According to r2SCAN, quasi-harmonic to first order, the Sc-In-Al compound Sc2InAl2 (Cmmm) has a r2SCAN-calculated average linear thermal expansivity at T = 300 K of 12.3 ppm/K, an average linear thermal expansion coefficient from 300 to 1000 K calculated with r2SCAN of 13.1 ppm/K, an average Grüneisen parameter at 300 K (r2SCAN) of 1.519 and an isochoric temperature derivative of pressure at 300 K from r2SCAN of 2.93 MPa/K.

According to r2SCAN, quasi-harmonic to first order, Ni2SbTe (P-6m2) has a r2SCAN-calculated average linear thermal expansivity at T = 300 K of 14.51 ppm/K, an average linear thermal expansion coefficient from 300 to 1000 K calculated with r2SCAN of 15.1 ppm/K, an average Grüneisen parameter at 300 K (r2SCAN) of 2.11 and an isochoric temperature derivative of pressure at 300 K from r2SCAN of 4.80 MPa/K.